DFT results

[r2SCAN+U] KBa2V2F11 in C2/m, #12: principal EFG component Vzz at the K site = -1.50 ×10²¹ V/m², asymmetry parameter η of the K EFG tensor = 0.20, size of the K NMR quadrupolar coupling CQ = 2.18 MHz, K NQR frequency ν_NQR (highest line) = 1.10 MHz, principal EFG component Vzz at the Ba site = -2.46 ×10²¹ V/m², asymmetry parameter η of the Ba EFG tensor = 0.17
[r2SCAN] Zr3FeRh2 in P4/mmm, #123: principal EFG component Vzz at the Fe site = 1.57 ×10²¹ V/m², asymmetry parameter η of the Fe EFG tensor = 0.00, principal EFG component Vzz at the Rh site = -2.40 ×10²¹ V/m², asymmetry parameter η of the Rh EFG tensor = 0.00
[r2SCAN] Zr2CuZn3 in P63/mmc: principal EFG component Vzz at the Zr site = 2.92 ×10²¹ V/m², asymmetry parameter η of the Zr EFG tensor = 0.00, size of the Zr NMR quadrupolar coupling CQ = 12.4 MHz, Zr NQR frequency ν_NQR (highest line) = 3.73 MHz, principal EFG component Vzz at the Cu site = 1.74 ×10²¹ V/m², asymmetry parameter η of the Cu EFG tensor = 0.00
[r2SCAN+rVV10] BaZnBiF in P4/nmm: principal EFG component Vzz at the F site = -0.29 ×10²¹ V/m², asymmetry parameter η of the F EFG tensor = 0.00
[r2SCAN] NaLiIrF6 in P-31c, #163: principal EFG component Vzz at the Na site = -0.33 ×10²¹ V/m², asymmetry parameter η of the Na EFG tensor = 0.00, size of the Na NMR quadrupolar coupling CQ = 0.828 MHz, Na NQR frequency ν_NQR (highest line) = 0.414 MHz, principal EFG component Vzz at the Li site = -0.011 ×10²¹ V/m², asymmetry parameter η of the Li EFG tensor = 0.00
[r2SCAN+U] rubidium iron feldspar (RbFeSi3O8): principal EFG component Vzz at the Rb site = -4.72 ×10²¹ V/m², asymmetry parameter η of the Rb EFG tensor = 0.51, size of the Rb NMR quadrupolar coupling CQ = 15.2 MHz, Rb NQR frequency ν_NQR (highest line) = 7.95 MHz, principal EFG component Vzz at the Fe site = -2.83 ×10²¹ V/m², asymmetry parameter η of the Fe EFG tensor = 0.11
[r2SCAN] FeCuSb6 in C2/m, #12: principal EFG component Vzz at the Fe site = -1.88 ×10²¹ V/m², asymmetry parameter η of the Fe EFG tensor = 0.64, principal EFG component Vzz at the Cu site = -0.73 ×10²¹ V/m², asymmetry parameter η of the Cu EFG tensor = 0.66, size of the Cu NMR quadrupolar coupling CQ = 3.89 MHz, Cu NQR frequency ν_NQR (highest line) = 2.08 MHz
[r2SCAN] BaPt6Si4 in P1, #1: principal EFG component Vzz at the Ba site = -3.89 ×10²¹ V/m², asymmetry parameter η of the Ba EFG tensor = 0.63, size of the Ba NMR quadrupolar coupling CQ = 22.2 MHz, Ba NQR frequency ν_NQR (highest line) = 11.8 MHz
[r2SCAN] Ti8Co2Bi in C2/m, #12: principal EFG component Vzz at the Co site = 4.36 ×10²¹ V/m², asymmetry parameter η of the Co EFG tensor = 0.25, size of the Co NMR quadrupolar coupling CQ = 44.3 MHz, Co NQR frequency ν_NQR (highest line) = 9.44 MHz, principal EFG component Vzz at the Bi site = -17.8 ×10²¹ V/m², asymmetry parameter η of the Bi EFG tensor = 0.48
[r2SCAN] Sc3Rh4Cu in R-3m: principal EFG component Vzz at the Cu site = 0.11 ×10²¹ V/m², asymmetry parameter η of the Cu EFG tensor = 0.00, size of the Cu NMR quadrupolar coupling CQ = 0.603 MHz, Cu NQR frequency ν_NQR (highest line) = 0.301 MHz
[r2SCAN] CrNiSb2 in P-3m1, #164: principal EFG component Vzz at the Cr site = -3.16 ×10²¹ V/m², asymmetry parameter η of the Cr EFG tensor = 0.00, size of the Cr NMR quadrupolar coupling CQ = 11.5 MHz, Cr NQR frequency ν_NQR (highest line) = 5.73 MHz, principal EFG component Vzz at the Ni site = -1.38 ×10²¹ V/m², asymmetry parameter η of the Ni EFG tensor = 0.00
[r2SCAN] Mg(HSeO3)2 in P21/c, #14: principal EFG component Vzz at the Mg site = 0.93 ×10²¹ V/m², asymmetry parameter η of the Mg EFG tensor = 0.65, size of the Mg NMR quadrupolar coupling CQ = 4.49 MHz, Mg NQR frequency ν_NQR (highest line) = 1.26 MHz, principal EFG component Vzz at the H site = 2.52 ×10²¹ V/m², asymmetry parameter η of the H EFG tensor = 0.15
[r2SCAN] Y6ZnIn2 in P-62m, #189: principal EFG component Vzz at the Zn site = 3.62 ×10²¹ V/m², asymmetry parameter η of the Zn EFG tensor = 0.00, size of the Zn NMR quadrupolar coupling CQ = 10.7 MHz, Zn NQR frequency ν_NQR (highest line) = 3.21 MHz, principal EFG component Vzz at the In site = 17.6 ×10²¹ V/m², asymmetry parameter η of the In EFG tensor = 0.00
[r2SCAN+rVV10] BaAg2Se2 in P-3m1, #164: principal EFG component Vzz at the Se site = -0.66 ×10²¹ V/m², asymmetry parameter η of the Se EFG tensor = 0.00
[r2SCAN+U+rVV10] FrVI3 in P63/mmc, #194: principal EFG component Vzz at the I site = -19.6 ×10²¹ V/m², asymmetry parameter η of the I EFG tensor = 0.61, size of the I NMR quadrupolar coupling CQ = 326 MHz, I NQR frequency ν_NQR (highest line) = 91.9 MHz
[r2SCAN] Zr2P in Pnma, #62: principal EFG component Vzz at the P site = 3.05 ×10²¹ V/m², asymmetry parameter η of the P EFG tensor = 0.16